Calculated properties

With r2SCAN, we obtain for HfTiPd2Ni2Al2 (Pmn21) (-1% biaxial strain in the (001) plane) a volume of 14.4 Å³ per atom.
With MACE-MPA-0 (machine-learned potential), we obtain for intermetallic Zr<sub>2</sub>V<sub>3</sub>W (No. 166) a formation energy of -0.02 eV per atom.
With r²SCAN+rVV10 with HSE06 band edges, we obtain for a film of orthorhombic Ir<sub>3</sub>Si<sub>4</sub>(100) on orthorhombic SrHfO<sub>3</sub>(010) (remark: this method failed a lab check: a barrier's change between two metals on one substrate) an electron barrier of 1.30 eV and a hole barrier of 4.45 eV.
With rev-vdW-DF2, we obtain for NiAlCl<sub>6</sub> (nickel aluminum chloride) (No. 12) (biaxially strained by +4.5% in the (100) plane) a theoretical band gap of 0.00 eV.